DFT results

1. WRe [P42/mmc]: r²SCAN incompressibility 349 GPa
2. orthorhombic germanium monoselenide, XPS Se 3d signal, reference: 2H-NbSe2, in space group 194: r²SCAN VBM-referenced binding energy (BE) 53.78 eV, core-level ΔEb 0.68 eV, initial-state shift 0.44 eV, relaxation contribution to the binding energy shift 0.23 eV
3. Ba₂Ca₂BiSbS [I4mm]: r²SCAN+SOC (remark: The undoped crystal's own electrons and holes change the coefficient by 10 μV/K or more up to 10¹⁸ per cm³ at 600 K and up to 10¹⁹ at 900 K, and the second set's often at heavier doping and lower temperature too. Those values hang on the gap, and on giving electrons and holes the same relaxation time. r2SCAN usually makes a gap too narrow. HSE06 gives these bands a gap of 0.56 eV) undoped Seebeck coefficient at 600 K -29 uV/K, undoped Seebeck coefficient at 900 K -34 uV/K
4. Yb2RhOsO6 [C2/m]: r²SCAN calculated insulating-spin bandgap 1.33 eV
5. TiMoPt₂ [P4/mmm]: r²SCAN EFG Vzz (Ti) 1.66 ×10²¹ V/m², quadrupole asymmetry parameter for titanium 0.00, Ti quadrupolar coupling constant CQ (absolute value) 9.91 MHz, frequency of the uppermost Ti NQR line 2.12 MHz, quadrupole asymmetry parameter for molybdenum 0.00
6. RhTl [P4/mmm]: r²SCAN+rVV10 mass per unit volume 14.59 g/cc, E_compound − E_competing phases 72 meV per atom, cohesive energy (E_coh) 4.01 eV atom⁻¹, total DOS at the Fermi energy 0.40 per eV per atom
7. Lu2W3O12 [C2/c]: r²SCAN E above hull 0.0 meV per atom, cohesive energy (E_coh) 6.75 eV atom⁻¹, mass per unit volume 8.23 g/cc, DFT+SOC formation energy -2.819 eV atom⁻¹
8. cubic perovskite barium tin oxide, neutral oxygen monovacancy (V(O)): r²SCAN with the RPA's correction RPA-corrected E_f(VX) for the most electronegative element X 4.73 eV
9. W₂Re₂O₁₃(001) slab [C2]: r²SCAN+U+rVV10 surface ionization potential (semilocal DFT) 8.84 eV, CBM depth below vacuum (semi-local functional) 5.88 eV
10. V₂MoO₇ [P4mm]: r²SCAN+U+rVV10 net magnetization 0.00 Bohr magnetons per atom
11. Sr2FeRuO6 [P21/c]: r²SCAN+U net magnetization 0.00 Bohr magnetons per atom
12. Mg₂Sc₃Cu(110) slab [P4/mmm], film thickness 4.6 Å: SevenNet-l3i5 (machine-learned potential) surface energy γ 0.79 J/m2
13. Ba2Pd17 [R-3m]: r²SCAN density of electronic states at εF 1.21 per eV per atom
14. C₁₈H₃₆La₂O₁₈S₆ [P-1]: r²SCAN+rVV10 incompressibility 26 GPa
15. NaGd(NH₂)₄ [C2/c]: r²SCAN net magnetization 0.00 Bohr magnetons per atom
16. Ho₂Ni₃Si₅ [Ibam]: r²SCAN unscreened free-carrier plasma energy ħω_p 3.38 eV, lowest bare plasma energy over all polarisations 2.71 eV, lowest plasmon energy ħω_pl 18.23 eV, solar absorptivity of the opaque material 45 %, luminous transmittance T_lum for a 10 nm thin film 25 %, width of the hyperbolic frequency range 0.00 eV
17. BaHfS3 [Pnma]: r²SCAN CBM effective mass 0.39 m0
18. cubic CdSe(110) with a body-centered cubic Na(110) overlayer: r²SCAN+rVV10 with HSE06 band edges (remark: this method failed a lab check: a barrier's change between two metals on one substrate) electron barrier height 0.0146 eV, hole barrier height 1.38 eV
19. YMn₆Ge₆(10-11) slab [P6/mmm], outermost layer 2 Ge, subsurface 3 Mn: r²SCAN E_vac − EF 4.49 eV
20. CuCd₂InS₄ [I-42m]: HSE06+SOC undoped a-axis Seebeck coefficient at 900 K -569 uV/K, Seebeck coefficient along c at zero doping and T = 900 K -572 uV/K
21. Mn₃FeCr₂(PO₄)₆ [P1]: r²SCAN+U elastic stiffness C24 -16.2 GPa, elastic stiffness C25 -17.9 GPa, elastic stiffness C26 -5.7 GPa, elastic stiffness C34 -12.1 GPa, elastic stiffness C35 -14.2 GPa, elastic stiffness C36 -9.5 GPa
22. Ti₁₃Te₂₄ [P-1]: r²SCAN+rVV10 electron occupation of the 3d subshell per titanium atom 2.8, occupied Ti 3d band centre relative to EF -2.37 eV, electron occupation of the 5s subshell per tellurium atom 1.8, occupied Te 5s band centre relative to EF -11.38 eV, electron occupation of the 5p subshell per tellurium atom 4.4, occupied Te 5p band centre relative to EF -3.02 eV
23. orthorhombic Ge₂ON₂(100) deposited on tetragonal CuGaS₂(101): r²SCAN+rVV10 with HSE06 band edges VBO (Ge₂ON₂ relative to CuGaS₂) -2.37 eV, CBO (Ge₂ON₂ relative to CuGaS₂) -0.0915 eV
24. KIO4 [I41/a]: HSE calculated minimum direct band gap 4.45 eV, calculated Eg (with SOC) 4.45 eV, calculated direct band gap with SOC 4.45 eV
25. Ta₃MnB₇ [Cmcm]: r²SCAN mean atoms-in-molecules (AIM) charge on Ta 1.54 e, mean atoms-in-molecules (AIM) charge on Mn 0.52 e, mean atoms-in-molecules (AIM) charge on B -0.73 e
26. β-AgVO3 [Cm], Tm on Ag's site, site 2a at 0.3 0 0.91, in equilibrium with the phases into which the crystal would decompose: r²SCAN with HSE06 band edges (remark: further charges may be stable) ΔHf (EF = E_VBM + Eg/2) 1.27 eV
27. TiSnO₃ [P2₁/m], oxygen monovacancy (V(O)), lattice site 2e (0.81, 0.25, 0.33), growth environment where the defect forms most readily: r²SCAN+rVV10 with HSE06 band edges E_f(q = +2, EF = E_VBM) -0.95 eV, E_f(q = +1, EF = E_VBM) 0.47 eV, E_f(q = 0, EF = E_VBM) 2.30 eV, E_f(q = -1, EF = E_VBM) 4.46 eV, E_f(q = -2, EF = E_VBM) 7.29 eV
28. Ca2AgSn8 [P4/mmm]: r²SCAN CIELAB lightness L* 92, a* 0.00, colour coordinate b* 3, chroma in the CIE L*a*b* colour space 3
29. Ca₃TlN [Pm-3m], neutral calcium monovacancy (V(Ca)), periodic cell with 40 atoms: GGA-PBEsol density of states N(E) averaged over approximately EF ± 0.4 eV 0.680 states/eV per atom
30. Rh6Cu5Sb [Cmmm]: r²SCAN ρλ figure of merit along the worst transport axis 12.0 ×10⁻¹⁶ Ω m², degree of spin polarization of the current 37 %
31. Im-3m Nb(110) on Fm-3m Na2O(110), fit 3: r²SCAN+rVV10 with HSE06 band edges (remark: this method failed a lab check: a barrier's change between two metals on one substrate) electron barrier height 0.0686 eV, hole barrier height 3.52 eV
32. Ni₉CuGe₂ [P4/mmm]: r²SCAN magnetisation μ0M 0.27 T, spin polarisation P(EF) -66 %